Calculated properties

cubic LaYNiCu (F-43m) was studied in r2SCAN, where its La 5d contribution to N(E$_{F}$) in states per eV per La atom equals 0.76, its La 4f contribution to N(E$_{F}$) in states per eV per La atom equals 0.11, its Y 4d contribution to N(E$_{F}$) in states per eV per Y atom equals 0.84, its Ni 3d contribution to N(E$_{F}$) in states per eV per Ni atom equals 0.51 and its Cu 3d contribution to N(E$_{F}$) in states per eV per Cu atom equals 0.11. Within SCAN+rVV10, trigonal CsK$_{5}$P$_{2}$ (P3m1) is found to have a formation enthalpy of -0.33 eV per atom. Within r2SCAN, the trigonal Li$_{2}$ZrF$_{6}$(10-11) surface (P-31m) (F termination above F) is found to have an energy of occupied surface states above the valence band maximum of 0.44 eV and a direction-averaged surface stress (tensile positive) of 0.4 N/m. amorphous Ni$_{0.69}$Si$_{0.19}$Mg$_{0.12}$ alloy was studied in r2SCAN (remark: a learned potential made the glass; this method failed its lab check), where its total thermal conductivity (300 K) equals 7.85 W/m-K, its electron thermal conductivity at 300 K equals 7.06 W/m-K and its vibrational thermal conductivity κ$_{vib}$ (300 K) equals 0.78 W/m-K. Within HSE06, the Ge-Sr pair (Ge$_\text{Zr}$–Sr$_\text{Zr}$) in monoclinic ZrO$_{2}$ (P2$_{1}$/c) (remark: the host may rearrange around Ge_Zr–Sr_Zr(+1); a lower state of Ge_Zr–Sr_Zr(+1) may be missing; the host may rearrange around Ge_Zr–Sr_Zr(0)) is found to have a (+/0) donor level above the valence band of 0.49 eV and a (+/0) donor level below the conduction band of 4.71 eV. orthorhombic Lu(SH)S (Cmc2$_{1}$) was studied in r2SCAN+rVV10, where its hole mass along the a-axis equals 0.34 mₑ, its m$_{h}$* along c equals 0.91 mₑ and its b-axis hole effective mass equals 3.2 mₑ. Within r2SCAN, rhombohedral Ta$_{2}$NbCo$_{9}$ (R-3m) is found to have a net magnetization of 0.46 T and a spin polarization at E$_{F}$ of -90 %. rhombohedral Sc$_{2}$BiSe (R-3m) was studied in PET-MAD-S 1.6 (machine-learned potential), where its lowest zone-center optical phonon frequency (negative if imaginary) equals 113.0 cm⁻¹. hexagonal RhZn$_{2}$Al$_{6}$ (P-62m) was studied in r2SCAN, where its number of electrons in occupied 4d states per Rh atom equals 8.5, its occupied Rh 4d band center relative to the Fermi level equals -3.64 eV, its number of electrons in occupied 3d states per Zn atom equals 9.9, its occupied Zn 3d band center relative to the Fermi level equals -8.06 eV, its number of electrons in occupied 3p states per Al atom equals 2.3 and its occupied Al 3p band center relative to the Fermi level equals -4.36 eV. Electron transport in Ruddlesden–Popper NaLaTiO$_{4}$ was studied in r2SCAN+SOC, where its maximum power factor divided by relaxation time at 300 K equals 8.9 ×10¹⁰ W/(m K² s), its maximum power factor divided by relaxation time at 600 K equals 17 ×10¹⁰ W/(m K² s) and its maximum power factor divided by relaxation time at 900 K equals 24 ×10¹⁰ W/(m K² s). Within r2SCAN, α-quartz-type GaAsO$_{4}$ (T/K = 300) is found to have a lattice thermal conductivity of 4.0 W/m-K, a k$_{L}$ (no isotope scattering) of 4.0 W/m-K, a polycrystalline lattice thermal conductivity (100 nm grain size) of 2.9 W/m-K, a thermal diffusivity of the lattice of 1.9 mm²/s, a C$_{V}$ of 2.13 MJ/(m³ K) and an anharmonic linewidth/frequency (heat-capacity-weighted, %) of 2.2. Within r2SCAN+rVV10, monoclinic InBi$_{2}$ (P2$_{1}$/m) is found to have a number of electrons in occupied 5s states per In atom of 1.4, an occupied In 5s band center relative to the Fermi level of -4.83 eV, a number of electrons in occupied 5p states per In atom of 1.7, a number of electrons in occupied 6s states per Bi atom of 1.8, an occupied Bi 6s band center relative to the Fermi level of -10.73 eV and a number of electrons in occupied 6p states per Bi atom of 3.1.